First-principles data

Task: estimate the r2SCAN result for Co₂SmGe₂ (I4/mmm) (remark: 4f moments left out).
Answer: net magnetic moment per f.u. 0.00 Bohr magnetons

Task: estimate the r2SCAN result for MnCu5Al (P4/mmm) (remark: not the ground state).
Answer: magnetic moment 0.00 μB per formula unit

Q: What does r2SCAN+U give for FeMg₇Cu₁₆O₃₂ (C2) (remark: the magnetic order is undecided)?
A: The magnetic moment is 4.00 μB per formula unit.

Q: What does HSE06 give for MgSc2O4 (R3m)?
A: The magnetic moment is 0.00 μB/formula unit.